First-principles data

r2SCAN with spin–orbit coupling gives CsKSeS (P3m1) a r2SCAN gap with the coupling of 1.40 eV.
r2SCAN gives Cu2ZnSbS4 (I-42m) a permittivity at 633 nm (ε1) of 9.2 and a permittivity at 633 nm (ε2) of 3.2.
r2SCAN predicts that Hf$_{2}$Zn (I4/mmm) has a mean Bader charge (Zn) of -1.15 e.
r2SCAN with spin–orbit coupling gives Sc$_{5}$Co$_{2}$Sb (I4/mcm) a magnetic anisotropy constant of 0.10 MJ/m³ and a magnetic anisotropy energy of 0.050 meV per magnetic atom.